First-principles data

CuPt-ordered InSb0.5As0.5, (11-26) surface
functional: r2SCAN+rVV10
surface energy per unit area: 0.66 J/m^2

ungemachite (K3Na8Fe(NO3)2(SO4)6·6H2O), (0001) surface
functional: r2SCAN+U+rVV10
surface energy per unit area: 0.36 J/m^2

PtOsP8F24 (space group R3m), (10-14) surface
functional: r2SCAN+rVV10
surface energy per unit area: 0.11 J/m^2

Li2BaMg10 (space group Fmmm), (110) surface
functional: r2SCAN
surface energy per unit area: 0.65 J/m^2

ordered Hf0.5Ti0.5N (space group R-3m, #166), (10-11) surface, top layer a half layer of Ti, then N
functional: r2SCAN
surface energy per unit area: 2.41 J/m^2

Cs2WO2F4 (space group C2/m, #12), (010) surface, 12.3 Å film
functional: HSE06
surface energy per unit area: 0.17 J/m^2

pyrochlore bismuth stannate (space group Fd-3m, #227), (111) surface
functional: r2SCAN
remark: may be polar
surface energy per unit area: 1.31 J/m^2

delta-Ni2Al3, (01-12) surface, no spin
functional: r2SCAN
surface energy per unit area: 2.02 J/m^2

MgNiIn (space group Fddd, #70), (133) surface, no spin
functional: r2SCAN
surface energy per unit area: 1.12 J/m^2

ordered Hf0.5Zr0.5O2 (space group P21, #4), (111) surface
functional: r2SCAN+rVV10
remark: may be polar
surface energy per unit area: 1.84 J/m^2

HgBe2Te3 (space group Pmn21), (100) surface
functional: r2SCAN+rVV10
surface energy per unit area: 0.37 J/m^2

Fe3C-type Pt3Si, (010) surface
functional: r2SCAN
surface energy per unit area: 1.66 J/m^2

TiPt7 (space group I4/mmm, #139), (100) surface, 5.8 Å film
functional: MACE-MPA-0 (machine-learned potential)
surface energy per unit area: 2.07 J/m^2

Ti5C4N (space group R-3m, #166), (0001) surface, top layer a half layer of N, then Ti
functional: r2SCAN
surface energy per unit area: 3.25 J/m^2

rocksalt nickel oxide, (100) surface
functional: r2SCAN+rVV10
surface energy per unit area: 1.41 J/m^2

KTh2S4 (space group P21/m, #11), (001) surface
functional: r2SCAN
surface energy per unit area: 0.17 J/m^2